At the r2SCAN shifted to the HSE06 gap level, cubic IrSbTe (P2₁3) shows a 589 nm absorption coefficient due to k-conserving transitions of 12 per μm and an ideal PCE at 0.5 μm absorber thickness (direct transitions only) of 21.5 %.
At the r2SCAN shifted to the HSE06 gap + SOC level, half-Heusler LiMgBi (F-43m) shows a 589 nm absorption coefficient due to k-conserving transitions of 13 per μm and an ideal PCE at 0.5 μm absorber thickness (direct transitions only) of 15.0 %.